Computed values

According to r2SCAN + spin-orbit coupling, rhombohedral Ti₂Co₃Si₂ (R3m, no. 160) has a μ₀M_spin of 0.13 T. According to HSE, orthorhombic Ca₃As₄ (Fdd2, no. 43) has a theoretical minimum direct energy gap of 1.26 eV and a theoretical band gap including spin-orbit coupling of 0.97 eV. At the r2SCAN+rVV10 with HSE06 band edges level, F-43m ZnTe(110) on I-42d ZnSnSb2(110) shows a band offset VBM(film) − VBM(substrate) of -0.749 eV and a band offset CBM(film) − CBM(substrate) of 0.923 eV. According to HSE, rhombohedral LiSr₃TcO₆ (R3̄c, no. 167) has a theoretical electronic band gap of 1.6 eV. According to r²SCAN, orthorhombic Mg₅Ag₆In (Immm, no. 71) has a 11 component of the elastic stiffness tensor in Voigt notation of 133 GPa, a 12 component of the elastic stiffness tensor in Voigt notation of 64.6 GPa, a 13 component of the elastic stiffness tensor in Voigt notation of 22.9 GPa, a 22 component of the elastic stiffness tensor in Voigt notation of 88.2 GPa, a 23 component of the elastic stiffness tensor in Voigt notation of 67.5 GPa and a 33 component of the elastic stiffness tensor in Voigt notation of 131 GPa. According to r²SCAN, tetragonal YTi₄Rh₅ (P4/mmm, no. 123) has a real part of the dielectric constant at a wavelength of 633 nm of 3.6 and an absorptive part ε_2 of the complex permittivity for 633 nm light of 17. At the r²SCAN level, tetragonal WCo₈ (I4/mmm, no. 139) shows a density of electronic states g(E) within roughly 0.2 eV on either side of the Fermi level of 1.020 states/eV per atom, a degree of spin polarisation around E_F of -32.25 %, a polycrystalline shear modulus in the Voigt-Reuss-Hill approximation of 91.20 GPa, an E_Hill of 232.1 GPa, a C11 of 352.8 GPa and a C12 of 50.13 GPa. According to r2SCAN+rVV10, orthorhombic NaMg₂AlTe₄ (Pmn2₁, no. 31) has a modulus of the magnesium nuclear quadrupole coupling e²Qq/h of 1.62 MHz, a highest NQR transition frequency for Mg of 0.468 MHz, an electric field gradient V_zz at Al of -0.098 ×10²¹ V/m², a η_Q(Al) of 0.75, a modulus of the aluminum nuclear quadrupole coupling e²Qq/h of 0.349 MHz and a highest NQR transition frequency for Al of 0.096 MHz. At the r2SCAN+rVV10 level, tetragonal Ba₅BiAs₂ (I4/mcm, no. 140) shows a Ba 5p electron count per atom (filled states) of 6.0, a centre of gravity of the occupied Ba 5p states with respect to the Fermi energy of -14.45 eV, a Bi 6s electron count per atom (filled states) of 1.9, a centre of gravity of the occupied Bi 6s states with respect to the Fermi energy of -10.43 eV, a Bi 6p electron count per atom (filled states) of 4.9 and a centre of gravity of the occupied Bi 6p states with respect to the Fermi energy of -1.91 eV. At the GGA-PBEsol level, rhombohedral AlBP₂ (R3m, no. 160) shows a C33 of 280.9 GPa, a C44 of 49.61 GPa, a Poisson's ratio from the Hill-averaged bulk and shear moduli of 0.248, a Vickers hardness predicted by an empirical model of 10.00 GPa, an isotropic aggregate V_P of 8.683 km s⁻¹ and a transverse acoustic velocity v_T in polycrystalline form of 5.026 km s⁻¹. According to r2SCAN+rVV10, Y6CTe2 (P21/c) has a total spin moment (SOC included) of 1.40 μB per formula unit. According to r2SCAN+rVV10, triclinic TaSe₂ (P1̄, no. 2) has an E_f of -0.9 eV per atom. According to r²SCAN, trigonal YScTeO₆ (P3̄1c, no. 163) has an average QTAIM charge of Y of 2.36 e, an average QTAIM charge of Sc of 2.12 e, an average QTAIM charge of Te of 3.46 e and an average QTAIM charge of O of -1.32 e. According to HSE, a 2D slab of monoclinic PbGe₂Br₆ (C2/m, no. 12) (thickness of 2 layers) has a theoretical electronic band gap of 3.1 eV. According to HSE, Ag2MgSiTe4 (I-42m) has a theoretical minimum direct energy gap of 1.43 eV. According to r2SCAN+rVV10, orthorhombic ordered LaSe₀.₂S₀.₈ (Immm, no. 71) has an incompressibility of 85 GPa. According to r²SCAN, tetragonal Sc₁₂HfAl₃ (P4/mmm, no. 123) has a 11 component of the elastic stiffness tensor in Voigt notation of 96.8 GPa, a 12 component of the elastic stiffness tensor in Voigt notation of 47.9 GPa, a 13 component of the elastic stiffness tensor in Voigt notation of 47.5 GPa, a 33 component of the elastic stiffness tensor in Voigt notation of 102 GPa, a 44 component of the elastic stiffness tensor in Voigt notation of 58.3 GPa and a 66 component of the elastic stiffness tensor in Voigt notation of 56.1 GPa. At the r2SCAN with HSE06 band edges level, Al on Zn's site in chalcopyrite ZnSnN2 (I-42d) (in equilibrium with the phases into which the crystal would decompose) shows an E_form at the VBM (q = +1) of -1.07 eV and an E_form at the VBM (q = 0) of 0.09 eV. According to BEEF-vdW, monoclinic HfVS₃Se (Pm, no. 6) (remark: doubtful: it includes the strain energy of another functional's geometry) has an E_f of -1.1 eV per atom. At the MACE-MPA-0 (machine-learned potential) level, CaAg6Ge2 (P4/mmm) shows a polycrystalline shear modulus in the Voigt-Reuss-Hill approximation of 20.65 GPa, an E_Hill of 56.24 GPa, a C11 of 96.13 GPa, a C12 of 37.56 GPa, a C13 of 65.07 GPa and a C33 of 91.43 GPa. According to r²SCAN, tetragonal SrCu₄Zn₄ (I4/m, no. 87) has a modulus of the copper nuclear quadrupole coupling e²Qq/h of 13.1 MHz, a highest NQR transition frequency for Cu of 6.65 MHz, an electric field gradient V_zz at Zn of 8.32 ×10²¹ V/m², a η_Q(Zn) of 0.08, a modulus of the zinc nuclear quadrupole coupling e²Qq/h of 24.5 MHz and a highest NQR transition frequency for Zn of 7.35 MHz. At the r²SCAN level, triclinic AgGaSO (P1, no. 1) (P1 atomic arrangement with 60% mixed pairs) (remark: doubtful: a label or description may not fit the structure that was computed) shows an E_f of -1.0 eV per atom. At the r2SCAN+U level, tetragonal VF₃ (I4₁/a, no. 88) shows an electron effective mass m* of 6.00 m_e. At the r²SCAN level, niccolite (NiAs) shows an incompressibility of 149 GPa.